Computed values

* L10 NbIr: rev-vdW-DF2 unit cell volume (Z = 1) 31.68 Å³
* BaCaTaNbO6 [F-43m]: optB88-vdW unit cell volume 543.3 Å³, number of formula units Z 4
* orthorhombic TiW<sub>7</sub> [Cmmm]: PBEsol unit cell volume (Z = 2) 250.9 Å³
* orthorhombic B<sub>4</sub>AlSb<sub>3</sub>As<sub>2</sub> [Imm2]: PBEsol unit cell volume 352.7 Å³, number of formula units Z 2
* Er2SbO2 [I4/mmm]: SevenNet-l3i5 (machine-learned potential) unit cell volume 193.7 Å³, number of atoms in the cell 10, volume per atom 19.37 Å³
* rhombohedral Mg<sub>4</sub>AlSb [R-3m]: PET-MAD-S 1.6 (machine-learned potential) unit cell volume (hexagonal axes) 449.5 Å³, number of formula units Z 3
* monoclinic InGa<sub>2</sub>P<sub>3</sub> [C2/m]: PET-OMAD-S (machine-learned potential) unit cell volume 522.8 Å³, number of atoms in the cell 24
* HfFePb2O6 [Fm-3m]: SevenNet-0 (machine-learned potential) unit cell volume 531.0 Å³, number of atoms in the cell 40, volume per atom 13.28 Å³